PET-MAD, harmonic (on a structure that the potential relaxed and DFT didn't) gives Li6BaPd [#8] (element: Ba) a MLIP ratio of the top to the bottom of the first phonon gap (1 if gapless) of 1.2, a vibrational zero-point energy calculated with a machine learning force field of 35.8 meV/atom, a S_vib (298 K, MLIP) of 266.4 J/(mol K), a harmonic phonon heat capacity at 298 K calculated with a machine-learned potential of 182.4 J/(mol K), a MLIP-predicted mean barium phonon frequency of 57 cm-1 and a √⟨u²⟩ per Cartesian direction for Ba at T = 298 K (machine-learned force field) of 0.171 Å. DFT (PBE) gives Cs3RbBr4 [#221] a directionally averaged linear coefficient of thermal expansion (CTE) at room temperature of 45.17 ppm/°C, a Grüneisen γ(300 K) of 1.728, a molar heat capacity at constant pressure and 300 K of 212.16 J/(mol K) and a S at 298.15 K of 477.12 J/(mol K). DFT (PBEsol) gives Ga2AlP3 [#119] a lowest optical-branch frequency at the BZ center (negative for an imaginary mode) of 95.60 cm-1, a directionally averaged linear coefficient of thermal expansion (CTE) at room temperature of 4.231 ppm/°C, a Grüneisen γ(300 K) of 0.617, a molar heat capacity at constant pressure and 300 K of 128.82 J/(mol K) and a S at 298.15 K of 147.66 J/(mol K). a learned potential, harmonic, on a structure that the potential relaxed and DFT didn't predicts that Ba2AlTaO6 (barium aluminum tantalate) [#225] has a MLIP ratio of the top to the bottom of the first phonon gap (1 if gapless) of 1.05, a vibrational zero-point energy calculated with a machine learning force field of 63.6 meV/atom and a S_vib (298 K, MLIP) of 197 J/(mol K).